DFT results

compound & space group & theory & result \\
\hline
MnAlSn & I4mm & HSE & conventional cell volume (Z = 2) 89.82 Å³ \\
C₂H₁₂N₁₂O₄ & C2/c & r2SCAN+D3(BJ) & conventional cell volume 1072 Å³; number of formula units Z 4; volume per atom 8.931 Å³ \\
Nb₃VCr₂Co₂ & I4mm & BEEF-vdW & conventional cell volume (16 atoms) 224.3 Å³ \\
Bi3SbTe4Se2 & R-3m & r2SCAN+rVV10 & conventional cell volume (hexagonal axes) 1952 Å³; number of atoms in the cell 60 \\
CdHfSi2O7 & C2 & MACE-MPA-0 (machine-learned potential) & conventional cell volume (22 atoms) 277.5 Å³ \\
MgGa₂SnN₄ & I-42m & r2SCAN+rVV10 & conventional cell volume (Z = 2) 200.2 Å³; volume per atom 12.51 Å³ \\
Al₂TeS₂ & Cc & PET-OMat-S (machine-learned potential) & conventional cell volume 503.2 Å³; number of formula units Z 4 \\
wurtzite indium phosphide & P6₃mc & SevenNet-l3i5 (machine-learned potential) & conventional cell volume 105.8 Å³; number of atoms in the cell 4 \\
K₂PdS₂ & Immm & r²SCAN & conventional cell volume (10 atoms) 241.7 Å³; volume per atom 24.17 Å³ \\
LaTaO₄ (lanthanum tantalate) & P-4m2 & MACE-MPA-0 (machine-learned potential) & conventional cell volume (Z = 1) 75.77 Å³ \\
CaPb₄Se₅ & P4/nmm & r2SCAN+rVV10 & conventional cell volume 568.2 Å³; number of formula units Z 2; volume per atom 28.41 Å³ \\
V₃O & I-42m & r2SCAN+D3(BJ)-ATM & conventional cell volume (32 atoms) 353.7 Å³ \\
IrPtSi₂ & Pmn2₁ & r²SCAN & conventional cell volume 116.8 Å³; number of atoms in the cell 8 \\
BaAl₂O₄ (barium aluminate) & P6₃22 & r²SCAN & conventional cell volume (14 atoms) 208.6 Å³ \\
LiSb₃O₄Br₂ & Amm2 & GGA-PBEsol & conventional cell volume 343.0 Å³; number of atoms in the cell 20 \\
AgCuIn₂ & P4mm & rev-vdW-DF2 & conventional cell volume 79.85 Å³; number of formula units Z 1 \\
Sr3Mn2O7 & I4/mmm & r²SCAN & conventional cell volume 288.0 Å³; number of atoms in the cell 24; volume per atom 12.00 Å³ \\
Mg₂SiGeSe₆ & R3 & BLYP & conventional cell volume (hexagonal axes) 715.5 Å³; number of formula units Z 3 \\
NiCu₃ & Pmmm & GGA-PBE & conventional cell volume (4 atoms) 46.60 Å³ \\
MgZnO2 & P4/mmm & GGA-PBE & conventional cell volume 39.65 Å³; number of formula units Z 1 \\
Mg₁₅Hf₁₆ZrN₃₂ & P-4m2 & r²SCAN & conventional cell volume 714.2 Å³; number of formula units Z 1 \\
Na₆TeSeH₂ & Fm-3m & GGA-PBEsol & conventional cell volume (40 atoms) 783.5 Å³ \\
HfZr₅In₃N₃ & Cm & GGA-PBEsol & conventional cell volume (Z = 2) 406.8 Å³ \\
BaCaTi2O6 & P4/mmm & GGA-PBEsol & conventional cell volume 120.0 Å³; number of atoms in the cell 10 \\
Zr₄Se₂Te₃S₃ & Cm & r2SCAN+D3(BJ) & conventional cell volume 656.4 Å³; number of formula units Z 2; volume per atom 27.35 Å³ \\
Cd₄HgS₅ & I-4m2 & GGA-PBE & conventional cell volume (20 atoms) 525.5 Å³; volume per atom 26.28 Å³ \\
AgZnVSO3 & P1 & r2SCANh & conventional cell volume (7 atoms) 118.6 Å³ \\
LiAcPuTe₃ & P2₁/m & r2SCAN+rVV10 & conventional cell volume (12 atoms) 394.1 Å³ \\
Ga₂AlSb₃ & Imm2 & PET-OMat-S (machine-learned potential) & conventional cell volume (Z = 2) 361.1 Å³; volume per atom 30.09 Å³ \\
CrNbO4 & C2/m & r2SCAN+U & conventional cell volume 300.2 Å³; number of atoms in the cell 24 \\
LiAgS & F-43m & PBE+D3(BJ) & conventional cell volume 204.4 Å³; number of atoms in the cell 12 \\
SbS₂ & C2/m & r²SCAN & conventional cell volume (Z = 4) 337.7 Å³ \\